| crystal | space group | method | remark | result |
|---|---|---|---|---|
| nickel cobalt telluride (Ni2CoTe3) | P2_1/m | r2SCAN+rVV10 | - | energy above hull 88 meV/atom; cohesive energy 3.83 eV/atom; states at Fermi level 0.50 per eV per atom; unenhanced Sommerfeld coefficient 7.02 mJ/(mol K²); density 7.44 g/cm³; formation energy with spin-orbit coupling -0.106 eV/atom |
| Hg2P3Cl | C2/c | r2SCAN meta-GGA | - | vibrational entropy (50 K) 42.0 J/(mol K); vibrational entropy (100 K) 91.2 J/(mol K); vibrational entropy (200 K) 163.8 J/(mol K); vibrational entropy (298 K) 215.4 J/(mol K); vibrational entropy (600 K) 313.8 J/(mol K); vibrational entropy (1000 K) 388.8 J/(mol K) |
| a-Co84Y16 | - | r2SCAN meta-GGA | a learned potential made the glass | vibrational entropy at 300 K 3.91 k_B per atom; zero-point energy 32.7 meV/atom |
| praseodymium manganese silicide (PrMnSi) | P4/nmm | PBEsol+DMFT | - | electronic heat capacity coefficient γ 27.438 mJ/(mol K²) |